| Crystal | Space group | Theory | Result |
|---|---|---|---|
| AsTeI | P-3m1, no. 164 | r²SCAN+rVV10 with independent particles and HSE06's gap, at long wavelengths | long-wave birefringence by independent particles 0.471; long-wave refractive index by independent particles 3.97 |
| vacancy-ordered double perovskite PtCs2I6 | - | r²SCAN+rVV10 with independent particles and r²SCAN+rVV10's gap, at long wavelengths | long-wave birefringence by independent particles 0.000; long-wave refractive index by independent particles 2.56 |
| In2(BF4)F | P-1 | r²SCAN with independent particles and HSE06's gap, at long wavelengths | long-wave birefringence by independent particles 0.090; long-wave refractive index by independent particles 1.86 |
| Mo4Zn3S8Cl6 | P312, no. 149 | r²SCAN+rVV10 with independent particles and HSE06's gap, at long wavelengths | long-wave birefringence by independent particles 0.536; long-wave refractive index by independent particles 2.72 |
| W2Sb3O12B | P1, no. 1 | r²SCAN with independent particles and HSE06's gap, at long wavelengths | long-wave birefringence by independent particles 0.078; long-wave refractive index by independent particles 2.08 |
| BiNH2S | Immm, no. 71 | r²SCAN with independent particles and optB86b-vdW's gap, at long wavelengths | long-wave birefringence by independent particles 2.508; long-wave refractive index by independent particles 3.55 |
| NaBa2CuO4 | I4/mmm | r²SCAN+rVV10 with independent particles and HSE06's gap, at long wavelengths | long-wave birefringence by independent particles 0.229; long-wave refractive index by independent particles 2.03 |
| InBO2 | P63/m | r²SCAN with independent particles and HSE06's gap, at long wavelengths | long-wave birefringence by independent particles 0.573; long-wave refractive index by independent particles 1.95 |
| SrSbS2F | P2_1/m, no. 11 | r²SCAN+rVV10 with independent particles and HSE06's gap, at long wavelengths | long-wave birefringence by independent particles 0.855; long-wave refractive index by independent particles 2.94 |
| Ag3K3As2 | R-3m, no. 166 | r²SCAN+rVV10 with independent particles and r²SCAN+rVV10's gap, at long wavelengths | long-wave birefringence by independent particles 0.126; long-wave refractive index by independent particles 2.94 |
| Mg6Ca2SrN6 | P-3m1, no. 164 | r²SCAN with independent particles and HSE06's gap, at long wavelengths | long-wave birefringence by independent particles 0.083; long-wave refractive index by independent particles 2.22 |
| CdZnGe2As4 | I-4 | r²SCAN with independent particles and r²SCAN's gap, at long wavelengths | long-wave birefringence by independent particles 0.102; long-wave refractive index by independent particles 3.87 |
| BaAsS3 | P21/c | r²SCAN with independent particles and HSE06's gap, at long wavelengths | long-wave birefringence by independent particles 0.064; long-wave refractive index by independent particles 2.25 |
| MoRbAsO6 | Ima2, no. 46 | r²SCAN with independent particles and HSE06's gap, at long wavelengths | long-wave birefringence by independent particles 0.068; long-wave refractive index by independent particles 2.13 |
| Sr2CuSbI2 | R3m | r²SCAN+rVV10 with independent particles and HSE06's gap, at long wavelengths | long-wave birefringence by independent particles 0.325; long-wave refractive index by independent particles 2.48 |
| Ba15Be4O12Te7 | P-3m1 | r²SCAN with independent particles and HSE06's gap, at long wavelengths | long-wave birefringence by independent particles 0.165; long-wave refractive index by independent particles 2.08 |
| K5AuAs2 | P63/mmc | r²SCAN+rVV10 with independent particles and HSE06's gap, at long wavelengths | long-wave birefringence by independent particles 0.675; long-wave refractive index by independent particles 2.47 |
| ZrOS | P213 | r²SCAN with independent particles and r²SCAN's gap, at long wavelengths | long-wave birefringence by independent particles 0.000; long-wave refractive index by independent particles 2.68 |
| RbSbO2 | C2/c, no. 15 | r²SCAN with independent particles and HSE06's gap, at long wavelengths | long-wave birefringence by independent particles 0.159; long-wave refractive index by independent particles 1.87 |
| Mg2Mo3O8 | P63mc | r²SCAN with independent particles and HSE06's gap, at long wavelengths | long-wave birefringence by independent particles 0.537; long-wave refractive index by independent particles 2.50 |
| Cs3P7 | P4_1, no. 76 | r²SCAN with independent particles and HSE06's gap, at long wavelengths | long-wave birefringence by independent particles 0.014; long-wave refractive index by independent particles 2.22 |
| GeSiHI | P3m1, no. 156 | r²SCAN with independent particles and r²SCAN's gap, at long wavelengths | long-wave birefringence by independent particles 0.313; long-wave refractive index by independent particles 2.63 |
| Ca3AsCl3 | I4_132, no. 214 | r²SCAN with independent particles and HSE06's gap, at long wavelengths | long-wave birefringence by independent particles 0.000 |